DFT results

GaAtCl in C2/m, #12 / r²SCAN shifted to the HSE06 gap + spin-orbit coupling / refractive index at 589 nm (at 50° from c): 2.03 / refractive index at 589 nm (at 33° from a): 2.71 / refractive index at 589 nm (along b): 2.90
SrNi2Sb2 in I4/mmm / r2SCAN / energy of formation: -0.6 eV/atom
Pa2CrSi2 in C2/m, #12 / r2SCAN / volume: 19 Å³/atom
Ni5B16 in Pmma, #51 / r2SCAN / electrons per atom (filled shells, Ni 3d): 8.7 / band centre from the Fermi level (filled shells, Ni 3d): -3.15 eV / electrons per atom (filled shells, B 2p): 2.5 / band centre from the Fermi level (filled shells, B 2p): -6.19 eV
YNi2Al10 in Cmcm / r2SCAN / field gradient Vzz (Y): 1.55 ×10²¹ V/m² / field gradient's asymmetry (Y): 0.56 / field gradient Vzz (Ni): -0.94 ×10²¹ V/m² / field gradient's asymmetry (Ni): 0.89 / quadrupole coupling size (Ni): 3.70 MHz / highest NQR line (Ni): 2.08 MHz
Sr2(CN2)F2 in P-3m1, #164 / r2SCAN / gap slope with pressure: 51.0 meV/GPa / computed gap slope with log volume: -3.40 eV / computed least direct gap slope with log volume: -3.40 eV / hydrostatic bulk modulus: 66.6 GPa
V2CuGa in Pmmm / r2SCAN / reflectance (450 nm): 58 % / reflectance (550 nm): 55 % / reflectance (633 nm): 53 % / reflectance (650 nm): 53 %
Au5AlSn2 in C2/m, #12 / r2SCAN / mean Bader charge (Au): -0.69 e / mean Bader charge (Al): 1.91 e / mean Bader charge (Sn): 0.77 e
NH4PO2N2H4 in P21/c, #14 / r²SCAN+rVV10 / field gradient Vzz (P): -1.92 ×10²¹ V/m² / field gradient's asymmetry (P): 0.57
CdTe (cadmium telluride) in R3m, #160 / optB88-vdW / computed band gap: 0.6 eV; vs measured: CdTe (phase not stated): band gap 1.5 eV (rounded value)
LaYSb2 in R-3m / r²SCAN+rVV10 / mean Bader basin volume (La): 24.0 Å³ / mean Bader basin volume (Y): 17.2 Å³ / mean Bader basin volume (Sb): 43.6 Å³
NaCaDyF6 in P3, #143 / r2SCAN / mean electron mass: 0.59 m_e
AcUZrS6 in P-31c, #163 / r²SCAN+rVV10 / mean electron mass: 7.00 m_e
K3BiSe3 in P213, #198 / r²SCAN+rVV10 / nearest neighbours (Bi–Se): 2.68 Å / nearest neighbours (K–Se): 3.24 Å
SrZn(SeO4)2 in R-3 / r²SCAN shifted to the HSE06 gap / onset of direct absorption at 1 per μm: 5.85 eV / computed onset above band gap: 0.54 eV / onset of direct absorption at 10 per μm: 6.33 eV / direct absorption at 589 nm: 0.00 per μm / efficiency of an ideal solar cell 0.5 μm thick by direct absorption: 0.0 %
Tl3PuBr8 in C222, #21 / HSE06 / computed band gap: 0.0 eV
RbPbPS4 in Pnma, #62 / r²SCAN+rVV10 / bulk over shear modulus: 3.34 / longitudinal sound speed: 2.73 km/s / transverse sound speed: 1.26 km/s / mean sound speed: 1.42 km/s / Debye temperature: 142 K / minimum lattice thermal conductivity: 0.33 W/(m K)
Y2AgAuTe in P-6m2, #187, at 3 GPa / PBEsol / volume: 25 Å³/atom
MnFeCo2 in P4/mmm / r²SCAN+DMFT at 600 K with a fixed double counting, paramagnetic, from the conductivity under 0.5 eV / plasma energy of the conductivity under 0.5 eV by DMFT: 4.80 eV
Sr2MnTiO5 in Ima2, #46 / r²SCAN+U / energy of formation: -3.0 eV/atom
Zn4P6N12Se in I-43m, electrons / r²SCAN + spin-orbit coupling / highest power factor over relaxation time (300 K): 5.4 ×10¹⁰ W/(m K² s) / highest power factor over relaxation time (600 K): 17 ×10¹⁰ W/(m K² s) / highest power factor over relaxation time (900 K): 30 ×10¹⁰ W/(m K² s)
Sb2AsP in Cm / r²SCAN+rVV10 / energy of formation: 0.1 eV/atom
ScRh2B2 in I4/mmm, #139 / r2SCAN / mean Bader basin volume (Sc): 9.8 Å³ / mean Bader basin volume (Rh): 15.8 Å³ / mean Bader basin volume (B): 9.1 Å³
PdAg14Au in Amm2, #38 / r2SCAN / nearest neighbours (Ag–Ag): 2.88 Å / nearest neighbours (Ag–Au): 2.88 Å / nearest neighbours (Pd–Ag): 2.88 Å
KFe3(SeO4)2(OH)6 in R-3m / r²SCAN+U / bulk modulus: 54 GPa
Mg3AuIn in Pm-3m, #221 / r2SCAN / states at the Fermi level: 0.28 per eV per atom
AgCd2AlO4 in I-42m / r2SCAN / largest longitudinal e: 0.83 C/m² / largest longitudinal d: 13.5 pC/N / largest shear d: 25.8 pC/N / size of hydrostatic d: 0.0 pC/N / largest longitudinal g: 106 mV m/N / largest thickness coupling k2: 3.6 %
L10 iron platinum(101) surface in P4/mmm, #123 / r2SCAN (remark: on (101)) / barrier to splitting gaseous H2S in r2SCAN: 0.00 eV
NaInS2 in R-3m, #166, Cd atom occupying an In lattice site (CdIn) / the study of a defect (r²SCAN+rVV10, against HSE06's band edges) / defect's formation energy in mid-gap, under the growth that favours it: 0.08 eV
CaSn4Te5 in I4/mmm, #139, conduction electrons / r²SCAN + spin-orbit coupling (remark: The undoped crystal's own electrons and holes change the coefficient by 10 μV/K or more up to 10¹⁹ per cm³ at 600 K and up to 10²⁰ at 900 K, and the second set's often at heavier doping and lower temperature too. Those values, of which some even have their sign reversed, hang on the gap, and on giving electrons and holes the same relaxation time. r2SCAN usually makes a gap too narrow. HSE06 gives these bands a gap of 0.32 eV) / Seebeck coefficient at 600 K (doping 1e+18 per cm³): 27 μV/K / Seebeck coefficient at 600 K (doping 1e+19 per cm³): -240 μV/K / Seebeck coefficient at 600 K (doping 1e+20 per cm³): -166 μV/K / Seebeck coefficient at 600 K (doping 1e+21 per cm³): -97 μV/K
YAlxIn1−xO3 (x = 0.5)/LaAlxIn1−xO3 (x = 0.75) heterostructure on a (001) LaAl0.75In0.25O3 substrate / a dielectric-dependent hybrid + spin-orbit coupling (remark: this method failed a lab check: barrier for electrons) / electron barrier from the first layer into the second: 0.009 eV
Co2Mn3Cr(PO4)6 in P1 / r²SCAN+U / electrons per atom (filled shells, P 3p): 1.0 / band centre from the valence band top (filled shells, P 3p): -6.15 eV / electrons per atom (filled shells, O 2p): 5.0 / band centre from the valence band top (filled shells, O 2p): -3.98 eV